Q: What does r2SCAN give for Mn2CuAs2O8 (space group P-1)?
A: The unit cell volume (Z = 1) is 164.4 Å³.

Task: estimate the r2SCAN+U result for Tm₂CrSbO₇ (space group Imma, no. 74).
Answer: unit cell volume 513.9 Å³ and number of formula units Z 4